Simulation summary

When SrCaHf2O6 in P4/mmm is calculated with GGA-PBE, the volume of the conventional unit cell is 139.9 Å³ and the number of atoms in the cell is 10.